Calculated properties

With r2SCAN, we obtain for Ti5O2 in C2/c a cell volume V (28 atoms) of 362.3 Å³.
Calculations on NNbSc in P4/mmm, #123 with PBEsol yield a volume of the unit cell (9 atoms) of 122.5 Å³.
With r2SCAN, we obtain for OPb<sub>3</sub>Zr<sub>5</sub> in P6<sub>3</sub>/mcm, #193 a cell volume (18 atoms) of 369.2 Å³.
Calculations on Zn5S2Se2Te in R3m with PBE yield a unit cell volume (hexagonal axes) of 697.6 Å³, a number of formula units Z of 3 and a volume per atom of 23.25 Å³.
Calculations on Sr<sub>2</sub>Y in R-3m, #166 with HISS yield a unit cell volume (hexagonal axes) of 427.2 Å³ and a number of atoms in the cell of 9.
With LDA, we obtain for Cd<sub>3</sub>S<sub>4</sub>Se<sub>2</sub>Zn<sub>3</sub> in P3m1, #156 a volume of the unit cell of 270.3 Å³ and a number of formula units Z of 1.
With rigid-ion Morse (force field), we obtain for α-quartz silicon(IV) oxide a unit cell volume (Z = 3) of 114.1 Å³.
With PBEsol, we obtain for Ge<sub>2</sub>NbTiZr in Cmmm, #65 a cell volume (Z = 4) of 339.1 Å³.
Calculations on BiCl<sub>6</sub>SrTl in Imm2, #44 with r2SCAN+rVV10 yield a volume of the conventional unit cell (Z = 2) of 511.4 Å³ and a volume per atom of 28.41 Å³.
Calculations on orthorhombic neodymium ferrite with LDA yield a cell volume V of 211.0 Å³ and a number of atoms in the cell of 20.
With PBEsol, we obtain for BaO<sub>8</sub>Pd<sub>4</sub> in R-3m, #166 a unit cell volume (hexagonal axes) of 612.0 Å³ and a number of formula units Z of 3.
Calculations on AuO<sub>2</sub>Sb in R-3m, #166 with AM05 yield a volume of the conventional unit cell (hexagonal axes) of 210.1 Å³ and a number of atoms in the cell of 12.